Computed values

As measured, RbPbPS4 (phase not stated) has a density of 4.053 g/cm³ (153 K, X-ray density, below the 182-184 K transition). We ran r2SCAN+rVV10 on RbPbPS4 (Pnma) and found that its E_above_hull is 0.0 meV/atom, its cohesive energy E$_{c}$ is 3.66 eV/atom, its density is 4.06 g/cm^3 and its formation energy with SOC is -0.796 eV/atom.

We ran r2SCAN meta-GGA on RbGaMo2O8 (P-3m1) and found that its m$_{e}$* in the ab plane is 3.0 mₑ and its effective electron mass in the c direction is 20 mₑ.

When holes in Lu2Hf2O7 (C2/m) is calculated with r2SCAN + spin-orbit coupling, the (PF/τ)_max (300 K) is 7.2 ×10¹⁰ W/(m K² s), the (PF/τ)_max (600 K) is 12 ×10¹⁰ W/(m K² s) and the (PF/τ)_max (900 K) is 13 ×10¹⁰ W/(m K² s).

We ran r2SCAN meta-GGA on intermetallic Ce$_{3}$NiPt$_{2}$In$_{3}$ (P-62m) and found that its per-atom electron population of the occupied Pt(5d) states is 8.9, its band center ε_5d − E$_{F}$ of occupied Pt states is -3.44 eV, its per-atom electron population of the occupied In(5s) states is 1.2, its band center ε_5s − E$_{F}$ of occupied In states is -5.60 eV, its per-atom electron population of the occupied In(5p) states is 2.1 and its band center ε_5p − E$_{F}$ of occupied In states is -2.36 eV.